Computed values

Co3Ga2Ge2 (space group Immm)
functional: DFT (r2SCAN)
modulus of the germanium nuclear quadrupole coupling e²Qq/h: 43.0 MHz
highest zero-field quadrupole resonance frequency of the Ge nuclei: 6.68 MHz

BaSrCdAsP (space group Cmc21)
functional: r²SCAN+rVV10 shifted to the HSE06 gap
static refractive index n(0): 2.95
ε_inf: 8.70
refractive index at 589 nm: 3.57
long-wavelength birefringence: 0.093
birefringence at 589 nm: 0.365
direct-transition absorption onset at α = 1 × 10⁴ cm⁻¹: 1.63 eV

Zr4Rh7Ga6 (space group Im-3m)
functional: DFT (r2SCAN)
bulk modulus B0: 174 GPa

Mn2CrF6 (space group P42/mnm)
functional: r²SCAN+U
crystal density: 3.92 g/cm^3

InP (space group P4_2/mnm)
functional: r²SCAN+rVV10 and r²SCAN
Fröhlich coupling constant α for electrons: 0.140
electron polaron binding energy Ep: 5.8 meV
conduction-band polaron mass: 0.094 m₀
Fröhlich coupling constant α for holes: 0.367
hole polaron stabilization energy: 15 meV
hole effective mass including the polaron correction: 0.76 m₀

K2CeTa5O15 (space group P4/mbm)
functional: r²SCAN+U
spontaneous magnetization: 0.038 T

CsNbSBr4 (space group C2)
functional: r²SCAN+rVV10
bulk modulus B0: 14 GPa

Mg2MnBr6 (space group P-31m)
functional: rVV10
remark: doubtful
average electron effective mass: 3.02 m₀

BaSrRh2Sn2 (space group P4mm)
functional: DFT (r2SCAN)
real part of the dielectric constant at a wavelength of 633 nm: -2.8
optical dielectric constant (imaginary part, 633 nm): 13

dicobalt boride (101) [I4/mcm]/Ca3SnO(110) [Pm-3m] stack
functional: r²SCAN+rVV10
shortest nearest-neighbor distance across the interface: 2.51 Å
interface dipole potential: 2.20 eV

BaAg5S4 (space group P-1)
functional: r²SCAN+rVV10
density of electronic states at εF: 0.44 per eV per atom

amorphous Si2N2O
functional: r²SCAN+rVV10
remark: a learned potential made the glass
isochoric specific heat capacity from harmonic phonons at 100 K: 0.179 kJ/(kg K)
isochoric specific heat capacity from harmonic phonons at 150 K: 0.331 kJ/(kg K)
isochoric specific heat capacity from harmonic phonons at 200 K: 0.470 kJ/(kg K)
isochoric specific heat capacity from harmonic phonons at 250 K: 0.592 kJ/(kg K)
isochoric specific heat capacity from harmonic phonons at 300 K: 0.697 kJ/(kg K)
isochoric specific heat capacity from harmonic phonons at 400 K: 0.854 kJ/(kg K)

Nb5Pd2 (space group I4/mmm)
functional: DFT (r2SCAN)
remark: metallic, and in good metals electrons carry most of the heat
K/G: 4.38
longitudinal acoustic velocity: 5.09 km s⁻¹
transverse sound velocity: 2.13 km s⁻¹
mean sound speed: 2.41 km s⁻¹
Debye characteristic temperature: 278 K
theoretical minimum κL: 0.78 W/m-K

lanthanum aluminate (100) [Pm-3m] deposited on rubidium iodide (100) [Fm-3m]
functional: r²SCAN+rVV10 with HSE06 band edges
valence band lineup (LaAlO3 measured from RbI): 0.290 eV
conduction band lineup (LaAlO3 measured from RbI): 0.553 eV

Ca4Mg3Ag(001) (space group P4/mmm), top layer Mg, then Ca, Mg, Ca and Mg and, on the other side, top layer Ca, then Ag
functional: DFT (r2SCAN)
γ_avg: 0.69 J/m²
half the trace of the mean surface stress tensor (tensile positive): 0.8 N/m

C7H7CaNO6 (space group C2/c)
functional: r²SCAN+rVV10
vibrational Helmholtz free energy at 50 K: 184 meV/atom
vibrational Helmholtz free energy at 100 K: 183 meV/atom
vibrational Helmholtz free energy at 200 K: 176 meV/atom
vibrational Helmholtz free energy at 298 K: 166 meV/atom
vibrational Helmholtz free energy at 600 K: 111 meV/atom
vibrational Helmholtz free energy at 1000 K: -2 meV/atom

Co3Pt3Cu (space group R3m), Fe_Co defect (site 1 of 3), 8.33% Fe doping
functional: DFT (r2SCAN)
a: 2.665 Å
c-axis length: 45.56 Å
average bond length at the dopant site (12 nearest neighbors): 2.631 Å
relative variation of the volume per atom: 0.207 %

RbFe(CO3)2 (space group R-3)
functional: hybrid DFT (HSE06)
largest unsigned sphere-projected magnetic moment among iron sites: 4.10 Bohr magnetons

YTc2 (space group P4_12_12)
functional: DFT (r2SCAN)
net magnetic moment μ: 0.00 Bohr magnetons per atom

Cs2InNpBr6 (space group Pmmn)
functional: r²SCAN+U
convex hull distance ΔE_hull: 42 meV/atom
crystal density: 4.09 g/cm^3

Zn2Ge2As3P (space group C2)
functional: DFT (r2SCAN)
convex hull distance ΔE_hull: 3 meV/atom
atomization energy per atom: 3.08 eV per atom
crystal density: 5.06 g/cm^3

Cs3PO4 (space group Pnma)
functional: DFT (r2SCAN)
rate of change of the band gap with pressure: 147 meV/GPa
calculated derivative of the band gap with respect to ln V: -4.59 eV
calculated slope of the minimum direct gap vs. ln(V/V0): -4.59 eV
bulk modulus B: 31.2 GPa

CuAl(SO4)2Cl·14H2O (space group P-1)
functional: r²SCAN+U+rVV10
local magnetic moment on Cu: 0.80 Bohr magnetons

InTa7O19 (space group P-6c2)
functional: r²SCAN shifted to the HSE06 gap
direct-transition absorption onset at α = 1 × 10⁴ cm⁻¹: 4.23 eV
calculated blueshift of the absorption onset from the bandgap: 0.58 eV
direct-transition absorption onset at α = 10 × 10⁴ cm⁻¹: 4.94 eV
direct absorption coefficient at 589 nm: 0.00 per μm
η_max of an ideal 0.5 μm thick solar cell (direct transitions only): 0.2 %

CuGeTeO6 (space group C2)
functional: DFT (r2SCAN)
net magnetic moment μ: 0.00 Bohr magnetons per atom

YAu8Ga2 (space group C2/m)
functional: DFT (r2SCAN)
density of states at the Fermi level with spin-orbit coupling: 0.27 per eV per atom

Sr4MgV3O12 (space group I4/mmm)
functional: r²SCAN+U
average electron effective mass: 1.20 m₀

FrMnF4 (space group P4/n)
functional: r²SCAN+U
Vzz at the Mn nucleus: 1.74 ×10²¹ V/m²
manganese electric field gradient (EFG) asymmetry parameter: 0.78
modulus of the manganese nuclear quadrupole coupling e²Qq/h: 13.9 MHz
highest zero-field quadrupole resonance frequency of the Mn nuclei: 3.80 MHz

Zr2TiIn3 (space group Cmmm)
functional: DFT (r2SCAN)
mean atoms-in-molecules (AIM) charge on Zr: 0.88 e
mean atoms-in-molecules (AIM) charge on Ti: 0.83 e
mean atoms-in-molecules (AIM) charge on In: -0.86 e

Si3Ge(112) [P-4m2] [diamond structure (110)]/germanium(110) [Fd-3m] stack
functional: r²SCAN+rVV10
work of separation: 2.93 J/m²
distance between the closest film and substrate atoms: 2.41 Å
interface dipole energy: -0.01 eV

Sc2Ge2O7 (space group P21/m)
functional: DFT (r2SCAN)
mean atomic volume: 12.0 Å³/atom

Si39C41 (space group P-4m2)
functional: hybrid DFT (HSE06)
mean atomic volume: 10.2 Å³/atom